Computed values

r²SCAN predicts that MnNaCsCl4Br2 (I-4m2, #119) (remark: another spin order may be lower) has a net magnetisation per formula unit of 3.00 μ_B. r2SCAN+rVV10 gives Be2GeSiN4 (I-4) a magnetic moment per formula unit of 0.00 μB. r²SCAN predicts that InTi2Sb3 (P-4m2, #115) has a magnetic moment of 0.00 μB per formula unit. r2SCAN+U+rVV10 predicts that FeTl3Cl5 (I422, #97) has a total magnetic moment per formula unit of 0.00 μB. r2SCAN+U predicts that Mn3Cu2O8 (C2/m, #12) has a magnetic moment of 0.00 μB per formula unit. GGA-PBEsol predicts that FeVAs2O8F2 (P-1) (remark: another spin order may be lower) has a net magnetisation per formula unit of 5.00 μ_B. optB88-vdW predicts that NiBa2As2 (I4/mmm, #139) (remark: another spin order may be lower) has a magnetic moment per formula unit of 1.18 μB. r²SCAN gives RuCoVSi (F-43m, #216) a magnetic moment per formula unit of 2.0 μB. r2SCAN+rVV10 gives FeLi2O4 (Fd-3m, #227) a total spin moment of 0.00 μB/formula unit. r²SCAN gives Ag2CuSbS4 (I-42m) a net magnetisation per formula unit of 0.00 μ_B. r2SCAN+U predicts that V2CrRbO7 (P21/c, #14) has a magnetic moment of 0.00 μB/formula unit. DFT-LDA predicts that Ag3CrSe4 (P-43m, #215) has a total spin moment of 0.00 μB per formula unit. r2SCAN+rVV10 gives MnCsSe2 (I-4m2, #119) a magnetic moment of 4.0 μB/formula unit. HSE predicts that 2H-NbLiS2 (P63/mmc, #194) has a net magnetic moment of 0.00 μB per formula unit. r²SCAN gives PtPdRh2 (P4mm, #99) a net magnetisation of 0.00 μB per formula unit. r²SCAN gives Cu8Sr3BaO16 (Cmmm, #65) a magnetic moment per formula unit of 0.00 μB. rev-vdW-DF2 gives GeBr3Cl (P63mc, #186) a magnetic moment of 0.00 μB per formula unit. r2SCAN+rVV10 gives C10H14Cl4CoN4 (C2/c, #15) a total magnetic moment of 3.00 μB/formula unit. GGA-PBEsol predicts that Co3Cu (Cmmm) (remark: another spin order may be lower) has a magnetic moment of 4.84 μB per formula unit. r²SCAN gives IrBi8O15 (P1, #1) a total magnetic moment of 0.00 μB per formula unit. r²SCAN predicts that NiLa2Si (R3m, #160) has a total spin moment per formula unit of 0.03 μB. GGA-PBE predicts that ZnBa2F6 (I4/mmm, #139) has a total spin moment per formula unit of 0.00 μB. r2SCAN+rVV10 gives Zr2BiO2 (I4/mmm, #139) a net magnetic moment of 0.00 μB per formula unit. HISS predicts that FePd4CoPt3 (Cm) (remark: another spin order may be lower) has a total spin moment of 8.68 μB/formula unit. r2SCAN0 gives MnPb2O4 (P-421c, #114) (remark: in its own antiferromagnetic order) a magnetic moment of 0.00 μB/formula unit. BLYP predicts that CuInCo2 (Cm, #8) (remark: another spin order may be lower) has a magnetic moment of 2.44 μB per formula unit. r2SCAN+U gives trirutile Cr2TeO6 a magnetic moment per formula unit of 0.00 μB. GGA-PBEsol predicts that PdCo (P-6m2, #187) has a magnetic moment per formula unit of 2.18 μB. PBEsol+SOC gives SnFe10Si (C2/m, #12) (remark: another spin order may be lower) a net magnetic moment of 21.87 μB/formula unit. r2SCAN+rVV10 predicts that EuIrGe3 (I4mm) (remark: in its own antiferromagnetic order) has a total spin moment per formula unit of 0.00 μB. r2SCAN+rVV10 gives CoNa9Si6O18 (R-3, #148) a total spin moment of 0.00 μB per formula unit. r²SCAN predicts that Hf3UN4 (R-3m, #166) (remark: the magnetic order is undecided) has a net magnetisation per formula unit of 2.04 μ_B.